First-principles data

We ran the free ion's multiplets on rhombohedral Eu3BiO6 (R3, #146) and found that its free f ion's effective moment at 300 K is 3.1 μB. When tetragonal Sm2MgCu2 (P4/mbm, #127) is calculated with the free ion's multiplets, the free f ion's effective moment at 300 K is 1.6 μB.